Formula  Space group  Method  Result
Mg-Ag-Al compound Mg<sub>3</sub>Ag<sub>4</sub>Al<sub>2</sub>  C2/m  r2SCAN  interband ε<sub>2</sub> at 3 eV 11; interband ε<sub>2</sub> at 5 eV 2.2
Ru2Be3  P4/mbm  r2SCAN  interband ε<sub>2</sub> at 3 eV 22; interband ε<sub>2</sub> at 5 eV 6.9
Pa3P4  I-43d  r2SCAN  interband ε<sub>2</sub> at 3 eV 15; interband ε<sub>2</sub> at 5 eV 11
europium osmium boride Eu<sub>2</sub>Os<sub>3</sub>B<sub>5</sub>  C2  r2SCAN  interband ε<sub>2</sub> at 3 eV 13; interband ε<sub>2</sub> at 5 eV 10
ordered Hf<sub>0.25</sub>Ti<sub>0.75</sub>Mn  P4/mmm  r2SCAN  interband ε<sub>2</sub> at 3 eV 15; interband ε<sub>2</sub> at 5 eV 9.7
lanthanum palladium arsenide LaPd<sub>4</sub>As<sub>3</sub>  P4/mmm  r2SCAN  interband ε<sub>2</sub> at 3 eV 10; interband ε<sub>2</sub> at 5 eV 6.9
LaRh2Bi  R-3m  r2SCAN  interband ε<sub>2</sub> at 3 eV 13; interband ε<sub>2</sub> at 5 eV 7.4
Pd<sub>6</sub>BP  P-31c  r2SCAN  interband ε<sub>2</sub> at 0.5 eV 76; interband ε<sub>2</sub> at 0.75 eV 48; interband ε<sub>2</sub> at 1 eV 30; interband ε<sub>2</sub> at 1.25 eV 29; interband ε<sub>2</sub> at 1.5 eV 26; interband ε<sub>2</sub> at 2 eV 15
Li-Cd-Sn compound Li<sub>2</sub>CdSn  Fm-3m  r2SCAN  interband ε<sub>2</sub> at 0.5 eV 39; interband ε<sub>2</sub> at 0.75 eV 11; interband ε<sub>2</sub> at 1 eV 4.9; interband ε<sub>2</sub> at 1.25 eV 16; interband ε<sub>2</sub> at 1.5 eV 15; interband ε<sub>2</sub> at 2 eV 48
Nb-Ni-Cu compound NbNiCu  Immm  r2SCAN  interband ε<sub>2</sub> at 0.5 eV 49; interband ε<sub>2</sub> at 0.75 eV 31; interband ε<sub>2</sub> at 1 eV 26; interband ε<sub>2</sub> at 1.25 eV 29; interband ε<sub>2</sub> at 1.5 eV 36; interband ε<sub>2</sub> at 2 eV 24
Ru-Ir-Ga compound RuIrGa<sub>2</sub>  Fm-3m  r2SCAN  interband ε<sub>2</sub> at 3 eV 12; interband ε<sub>2</sub> at 5 eV 6.4
Mg-Ni-Ag compound MgNi<sub>4</sub>Ag  F-43m  r2SCAN  interband ε<sub>2</sub> at 3 eV 11; interband ε<sub>2</sub> at 5 eV 4.4